Calculated properties

[a learned potential] amorphous As39Ge17Te39.2Se4.8: mass density ρm = 5.028 g/cc, atomic number density = 31.752 atoms/nm³, mean coordination number ⟨r⟩ = 2.784
[PET-MAD corrected by r2SCAN, by heating in classical dynamics] perovskite BiO₃Sr: temperature of the first symmetry change of the time-averaged structure in molecular dynamics with a DFT-corrected potential = 1012 K
[HSEsol] triphylite (FeLiO₄P): spin moment of iron = 3.43 μ_B [experiment: ordered moment 3.8 μB (olivine, for Fe, neutron diffraction)]
[r2SCAN+U] Cr₃Na₄O₈V in R-3m: density of states effective mass for electrons = 8.4 mₑ, effective density of states at the conduction band edge at 300 K = 6.1e+20 cm^-3, CB1–CB2 separation within the CBM spin channel = 0.94 eV, mh* = 5.6 mₑ, effective hole mass for density of states calculations = 8.1 mₑ, effective density of states for holes at T = 300 K = 5.8e+20 cm^-3
[r2SCAN+rVV10 shifted to the HSE06 gap] C4H14Cl4HgN2 in P21/c: index of refraction at 589 nm for light polarized perpendicular to the ab-plane = 1.79, refractive index n along [010] at λ = 589 nm = 1.81, RI at 589 nm (along a) = 1.82
[DFT-r2SCAN] Mg₆O₈Si in Fm-3m: Pugh's ratio B/G = 1.31, vl = 9.56 km/s, transverse speed of sound = 5.87 km/s, vm = 6.48 km/s, Debye temperature (ΘD) = 910 K, minimal lattice thermal conductivity (k_min) = 2.6 W/m-K
[r2SCAN+U] LaMo2O6 in P21: largest local moment = 1.05 μ_B, saturation magnetization = 0.00 T, min(E_non-FM) − EFM = -3 meV per magnetic atom
[DFT-r2SCAN] Ba₄F₁₉Zn₆ in I23: real relative permittivity (n² − k²) at 633 nm = 1.4, ε″(633 nm) = 0.15
[DFT-r2SCAN] Na3AlAs2 in Ibam: atomic volume = 24.1 Å^3/atom
[DFT-r2SCAN] wurtzite OZn in P6₃mc: dν/dP of the highest-wavenumber mode = 4.8 cm-1/GPa, Grueneisen coefficient of the highest-lying vibrational mode = 1.31, lowest Grüneisen parameter among modes from 50 cm-1 upward = -1.6, bulk modulus (K) = 150 GPa [experiment: bulk modulus 141.4 GPa]
[DFT-r2SCAN] EuNaPS₄ in P2₁/m: NN P–S separation = 2.02 Å, NN Na–S separation = 2.93 Å, NN Eu–S separation = 2.95 Å
[DSH] AsAu₂Cs₂PRb₂ in Pm: calculated bandgap energy = 2.08 eV
[r2SCAN with spin–orbit coupling] C2HCsN8 in Pc: spin splitting ΔEVB = 0.00 meV, conduction-band spin splitting = 0.00 meV
[PET-MAD-S 1.6 (machine-learned potential)] Al₄ScY₅ in P4/mmm, (110) face, 5.0 Å film: surface energy γ = 1.15 J/m2
[r2SCAN+rVV10] Cs₂HfTe₃ in Cmcm: formation energy = -1.23 eV per atom
[r2SCAN+rVV10] Tl2LaAcSe4 in P2/m: Bader partial charge averaged over Tl sites = 0.55 e, Bader partial charge averaged over La sites = 1.84 e, Bader partial charge averaged over Ac sites = 1.98 e, Bader partial charge averaged over Se sites = -1.23 e
[DFT-r2SCAN] Ca₆Mg₂O in Fm-3m: Drude plasma frequency = 3.02 eV, root mean square (RMS) electron velocity on the Fermi surface = 3.26 ×10⁵ m/s, electrical resistivity times electron MFP = 20.1 ×10⁻¹⁶ Ω m²
[r2SCAN+rVV10] 52.9ZnO–14.9In₂O₃–17.2SiO₂–14.9MgO glass (mol%) (remark: a learned potential made the glass): material density = 5.18 g/cc
[DFT-r2SCAN] AuSe₂Sn in R-3m: reflectivity (450 nm) = 63 %, reflectivity (550 nm) = 49 %, reflectivity (633 nm) = 43 %, reflectivity (650 nm) = 47 %
[DFT-r2SCAN] La₂Pt₃RhSi₄ in P-4m2: NN Pt–Si separation = 2.45 Å, NN Rh–Si separation = 2.48 Å, NN La–Si separation = 3.24 Å
[r2SCAN shifted to the HSE06 gap] Mg2PSe in R3m: long-wavelength limit of the optical refractive index n∞ = 2.68, high-frequency dielectric constant = 7.19, RI at 589 nm = 2.91, double refraction at long wavelengths = 0.284, optical anisotropy Δn (589 nm) = 0.394, photon energy at which the direct absorption coefficient reaches 1 μm⁻¹ = 2.38 eV
[r2SCAN+rVV10] Cd₃S₂Te in Fdd2, at 300 K: κL = 2.6 W/m-K, lattice contribution to thermal conductivity in the isotopically pure limit = 2.6 W/m-K, lattice contribution to the thermal conductivity with 100 nm grains = 1.4 W/m-K, lattice component of thermal diffusivity = 1.9 mm²/s, CV = 1.40 MJ/(m³ K), heat-capacity-weighted mean anharmonic linewidth relative to frequency (%) = 1.8
[DFT-r2SCAN] B₆Nb₃W₂ in Cmmm: hyperbolic bandwidth = 0.00 eV, mean imaginary part of the interband dielectric function from 800 to 2500 nm = 53
[DFT-HSE06] N₂TeTi₂ in P-3m1: lowest optical phonon frequency at Γ (imaginary shown as negative) = 64.75 cm-1